Task: estimate the MACE-MPA-0 (machine-learned potential) result for Ge3C [R3m].
Answer: unit-cell volume (hexagonal axes) 203.0 Å³ and number of formula units Z 3

Task: estimate the PBE+D3(BJ) result for TaSSe [P2$_1$/m, no. 11].
Answer: unit cell volume (6 atoms) 122.6 Å³ and volume per atom 20.43 Å³

Task: estimate the r2SCAN meta-GGA result for YScAuZn [F$\bar{4}$3m, no. 216].
Answer: conventional cell volume 335.5 Å³, number of formula units Z 4 and volume per atom 20.97 Å³

Task: estimate the r2SCAN meta-GGA result for W$_2$Hf$_3$C$_5$ [I$\bar{4}$m2, no. 119].
Answer: unit-cell volume 289.1 Å³ and number of atoms in the cell 20

Q: What does HISS give for Fe$_8$B$_3$C [P422, no. 89] (remark: doubtful)?
A: The unit cell volume is 114.6 Å³ and the number of formula units Z is 1.

Q: What does r2SCAN+rVV10 give for Na$_4$SnSe$_4$ [P$\bar{4}$2$_1$c, no. 114]?
A: The volume of the conventional unit cell is 475.4 Å³, the number of atoms in the cell is 18 and the volume per atom is 26.41 Å³.

Q: What does revTPSS give for LiTiRhPb [F-43m]?
A: The unit-cell volume (Z = 4) is 252.6 Å³.

Q: What does r2SCAN meta-GGA give for YFe$_2$AsN [Cmcm, no. 63]?
A: The volume of the unit cell is 281.4 Å³ and the number of atoms in the cell is 20.